{"compound": "Co3Pt", "space_group": "No. 65", "measured": "Co3Pt (phase not stated): saturation magnetisation = 1.382 T", "method": "r²SCAN", "saturation magnetic polarisation J_s [T]": 1.48, "spin polarization at the Fermi level [%]": -66}
{"compound": "Y3Rh2Si2", "space_group": "No. 57", "method": "r²SCAN", "saturation magnetic polarisation J_s [T]": 0.051, "spin polarization at the Fermi level [%]": 7}
{"compound": "Y2TiAlN", "space_group": "No. 123", "method": "r²SCAN", "saturation magnetic polarisation J_s [T]": 0.21, "spin polarization at the Fermi level [%]": -1}
{"compound": "Ni4IrCu4", "space_group": "I4/mmm", "method": "r²SCAN", "saturation magnetic polarisation J_s [T]": 0.28, "spin polarization at the Fermi level [%]": -50}
{"compound": "K3WBr2Cl6", "space_group": "C2/m", "method": "r2SCAN+U+rVV10", "saturation magnetic polarisation J_s [T]": 0.031}
{"compound": "Fr5PdO2Se", "space_group": "No. 123", "method": "r2SCAN+rVV10", "saturation magnetic polarisation J_s [T]": 0.034, "spin polarization at the Fermi level [%]": -100}
{"compound": "Pb2NpS4", "space_group": "No. 55", "method": "r2SCAN+rVV10", "saturation magnetic polarisation J_s [T]": 0.19}
{"compound": "ordered K0.5Li1.5USe3", "space_group": "No. 12", "method": "r2SCAN+rVV10", "saturation magnetic polarisation J_s [T]": 0.15}
{"compound": "Y2Fe2O7", "space_group": "No. 227", "method": "r²SCAN", "saturation magnetic polarisation J_s [T]": 0.75, "spin polarization at the Fermi level [%]": 100}
{"compound": "Ba2NpS4", "space_group": "No. 55", "method": "r2SCAN+rVV10", "saturation magnetic polarisation J_s [T]": 0.17}
{"compound": "Ni2FeS4", "space_group": "Imma", "method": "r²SCAN", "saturation magnetic polarisation J_s [T]": 0.15, "spin polarization at the Fermi level [%]": -25}
{"compound": "Ba2CoNpO6", "space_group": "No. 225", "method": "r2SCAN+U", "saturation magnetic polarisation J_s [T]": 0.32}